Computed values

Compound; Space group; Theory; Isochoric heat capacity (50 K) [J/(mol K)]; Isochoric heat capacity (100 K) [J/(mol K)]; Isochoric heat capacity (200 K) [J/(mol K)]; Isochoric heat capacity (298 K) [J/(mol K)]; Isochoric heat capacity (600 K) [J/(mol K)]; Isochoric heat capacity (1000 K) [J/(mol K)]; experiment
normal spinel Mg2O4Sn; -; DFT-r2SCAN; 11.2; 40.6; 98.0; 129.5; 161.0; 169.4; -
Ag2GaInO4; P-3m1; DFT-r2SCAN; 40.8; 80.8; 134.4; 162.4; 188.8; 195.2; -
F5FeK2; C2/m; r2SCAN+U; 46.4; 103.2; 155.2; 175.2; 192.8; 196.8; -
LiNdSn; P6_3mc; DFT-r2SCAN; 29.4; 48.9; 63.9; 69.3; 73.2; 74.4; -
Gd3SbO7; Cmcm; DFT-r2SCAN; 43; 100; 178; 218; 257; 267; -
Ge2MgNiO6; C2/c; r2SCAN+U; 21; 70; 142; 181; 226; 240; -
MgO3Zn2; Cc; DFT-r2SCAN; 18.0; 46.2; 90.6; 115.8; 139.8; 145.8; -
Ba2VO4; P21/c; r2SCAN+U; 43.4; 86.8; 126.7; 145.6; 165.2; 170.8; -
Ag2CuFeO4; P2/m; r2SCAN+U; 32.8; 73.6; 132.0; 161.6; 188.0; 195.2; -
As3In5S3; Pmm2; r2SCAN+rVV10; 98; 174; 238; 256; 270; 273; -
FOV; P2_1; r2SCAN+U; 4.8; 20.1; 45.3; 57.9; 69.6; 72.9; -
rhombohedral SnTe; -; r2SCAN+rVV10; 32.8; 44.6; 48.4; 49.2; 49.8; 49.8; SnTe (NaCl type, Fm-3m): heat capacity = 12 cal/(mol K) (300 K)
P3SiSn; Pnma; DFT-r2SCAN; 26.0; 57.5; 93.5; 108.0; 120.0; 123.0; -
ScAlCr2O6; R3; r2SCAN+U; 8; 43; 126; 176; 227; 241; -
TiP2Se6; R3; r2SCAN+rVV10; 72.0; 131.4; 183.6; 202.5; 218.7; 222.3; -
ClO3SrV; Pnma; DFT-r2SCAN; 28.2; 63.6; 99.6; 118.2; 138.6; 145.2; -
Mg2Te3; C2/c; r2SCAN+rVV10; 53.0; 90.5; 113.5; 119.5; 123.5; 124.0; -
NiFeO3; R3; r2SCAN+U; 7.0; 30.5; 73.0; 95.0; 116.0; 121.5; -
CrNbN; P4/nmm; DFT-r2SCAN; 5.7; 24.3; 47.7; 59.1; 70.2; 72.9; -
RbNdO2; R-3m; DFT-r2SCAN; 26.0; 51.6; 78.8; 88.8; 96.8; 98.8; -
NiSi3Sr; I4mm; DFT-r2SCAN; 19.5; 60.5; 100.0; 112.5; 121.5; 123.5; -
Ga7N8Sc; Cm; DFT-r2SCAN; 30; 104; 213; 283; 362; 386; -
CuSeO4·H2O; P-1; DFT-r2SCAN; 26.1; 63.0; 111.6; 141.3; 181.8; 199.8; -
AlLa3MnSe7; P6_3; r2SCAN+rVV10; 116; 214; 270; 284; 295; 298; -
Cl6Cs2Pb; Fm-3m; r2SCAN+rVV10; 108.0; 168.3; 206.1; 215.1; 222.3; 223.2; -
Al9Ca2Pt3; Cmcm; DFT-r2SCAN; 57; 161; 273; 311; 339; 346; -
MgSe5Zn4; P3m1; DFT-r2SCAN; 81; 162; 219; 235; 246; 248; -
Nb3O6Zr; R-3; DFT-r2SCAN; 17; 66; 150; 192; 232; 243; -
CaO4; P2/m; r2SCAN+rVV10; 31.5; 61.5; 90.5; 101.5; 114.5; 120.0; -
Si; Ia-3; DFT-r2SCAN; 2.6; 8.1; 16.4; 20.3; 23.6; 24.4; Si (α): heat capacity = 19.7 J/(mol K)
CrGa2NiO6; C2/c; r2SCAN+U; 18; 64; 141; 184; 229; 242; -
BaFe(SeO4)2; P-1; r2SCAN+U; 54; 115; 185; 223; 272; 289; -